TaPt9Sn2 [P-3m1] by r²SCAN => magnetization M 0.00 Bohr magnetons per atom